trigonal Hg<sub>2</sub>CaCs<sub>3</sub>Cl<sub>9</sub> in P-3m1, #164
functional: r2SCAN+rVV10
E_above_hull: 11 meV/atom
cohesive energy of the solid: 3.08 eV atom⁻¹
ρ<sub>calc</sub>: 4.28 g/cm³
formation energy E<sub>f</sub> calculated with spin–orbit coupling (SOC): -1.883 eV atom⁻¹

orthorhombic Ti<sub>2</sub>LuNaO<sub>6</sub> in Pmn2<sub>1</sub>, #31
functional: HSEsol
calculated band gap: 4.1 eV